formula & symmetry & measured & method & remark & formation enthalpy [eV atom⁻¹] \\
\hline
ordered TiSe$_{2.5}$S$_{0.5}$ & Pm & - & rev-vdW-DF2 & - & -0.91 \\
K4 Nb6 O17 & Pna2$_{1}$ & - & PBE0 & - & -2.69 \\
C6 Ti5 Zr1 & C2/m & - & r²SCAN & - & -0.94 \\
Ca1 Pt2 Sn1 & P4/mmm & - & r²SCAN & - & -0.69 \\
Ca2Au6Sn & P-3m1 & - & r²SCAN & - & -0.57 \\
Y4In3(BAs2O8)(AsO4)6 & I-42m & - & B3LYP & - & -1.91 \\
Bi1 Sn1 Te3 & R$\bar{3}$ & - & rev-vdW-DF2 & - & -0.16 \\
Al2 In5 Sb7 & I$\bar{4}$m2 & - & r2SCAN+SOC & doubtful: it includes the strain energy of another functional's geometry & -0.25 \\
B1 C2 V3 & Pmma & - & r²SCAN & - & -0.68 \\
rock-salt ZrC & Fm-3m & formation enthalpy -0.9416 eV/atom (B1, 298 K) & r2SCANh & - & -1.03 \\
ordered Mg$_{0.5}$Cd$_{0.5}$Y & P4mm & - & PET-OMat-S (machine-learned potential) & - & -0.14 \\
La2AuSn3 & Fmmm & - & r²SCAN & - & -0.78 \\
Cu3 Ni5 & Cmmm & - & GGA-PBEsol & - & 0.04 \\
Bi1 In1 Nb2 Rh2 & I$\bar{4}$2d & - & r²SCAN & - & -0.36 \\
Mn1 Pt2 Ti1 & P4/mmm & - & r²SCAN & - & -0.86 \\
TiPd6Au5 & Cmmm & - & r²SCAN & - & -0.31 \\